Formula & Space group & Method & Valence-band spin splitting Δv [meV] & Valence-band spin-splitting coefficient α [eV Å] & Spin splitting ΔCB [meV] & Conduction band spin splitting parameter αc [eV Å] \\
\hline
F6 In1 Na1 Sr1 & No. 163 & r2SCAN+SOC & 0.00 & 0.00 & 0.00 & 0.00 \\